r2SCAN+rVV10 predicts that KAg2Cl3 (P-3m1, No. 164) has a cell volume V (Z = 1) of 140.0 Å³.

HSE predicts that Cs2K2Mg4SbAs3 (I4mm) has a volume of the conventional unit cell of 746.2 Å³ and a number of atoms in the cell of 24.

r²SCAN predicts that Zr2BiAs3S12 (Pm, No. 6) has a unit cell volume of 529.0 Å³ and a number of formula units Z of 1.

EAM (force field) predicts that Ti2TaWCo8Ni4 (Fmm2, No. 42) has a volume of the conventional unit cell (64 atoms) of 787.4 Å³ and a volume per atom of 12.30 Å³.